{"compound": "GaNiInF₆", "space_group": "P312, no. 149", "method": "HSE06", "volume of the conventional unit cell (9 atoms) [Å³]": 146.2, "volume per atom [Å³]": 16.24}
{"compound": "ZnAgAsS₄", "space_group": "I4̄, no. 82", "method": "PBEsol", "volume of the conventional unit cell (Z = 2) [Å³]": 290.1}
{"compound": "Cd₂STe", "space_group": "Pmn2₁, no. 31", "method": "PBEsol", "unit-cell volume [Å³]": 232.1, "number of formula units Z": 2, "volume per atom [Å³]": 29.02}
{"compound": "Ag₃TbTe₃", "space_group": "R3̄, no. 148", "method": "r2SCAN+rVV10", "cell volume V (hexagonal axes) [Å³]": 1137, "number of formula units Z": 6}